trigonal CuNiAs2 (#164) / PET-OMat-S (machine-learned potential) / bulk modulus: 110 GPa